* HfSTe (space group F$\bar{4}$3m): DFT-PBEsol atomic volume 26.7 A^3/atom
* RbCu$_{2}$Br$_{3}$ (space group Cmcm): DFT-r2SCAN density 4.39 g/cm^3, cohesive energy 3.00 eV atom⁻¹